NbVCrCo (I4/mmm) by BEEF-vdW => volume of the unit cell 216.3 Å³, number of atoms in the cell 16, volume per atom 13.52 Å³
InAlSb2 (R3m) by PBE => cell volume V (hexagonal axes) 398.6 Å³, number of formula units Z 3, volume per atom 33.22 Å³
La3Pd4Zn4 (Immm) by PBEsol => volume of the conventional unit cell (Z = 2) 435.6 Å³
Na2Ca3Al2F14 (I213) by r²SCAN0 => volume of the unit cell (84 atoms) 1047 Å³
Zr5In2N3 (R-3m) by PET-OMat-S (machine-learned potential) => conventional cell volume (hexagonal axes) 496.1 Å³, number of formula units Z 3, volume per atom 16.54 Å³
Cs2ScInI6 (Fm-3m) by PET-MAD-S 1.6 (machine-learned potential) => unit cell volume 1858 Å³, number of atoms in the cell 40
SrCaRh2O6 (C2/m) by PBEsol (remark: doubtful) => volume of the conventional unit cell 455.1 Å³, number of formula units Z 4
Ti3Co2IrRh3Al3 (Imm2) by r2SCAN => unit-cell volume (24 atoms) 323.0 Å³
LiLa3Ta2O8F4 (C2/c) by r2SCAN => unit cell volume 994.3 Å³, number of atoms in the cell 72
CuOsO4 (Cmmm) by HSE06 => volume of the unit cell 126.7 Å³, number of atoms in the cell 12
SrSiV2O8 (P-3) by r2SCAN => cell volume (12 atoms) 160.0 Å³
Nb5CN4 (R-3m) by PBEsol => conventional cell volume (hexagonal axes, 30 atoms) 320.9 Å³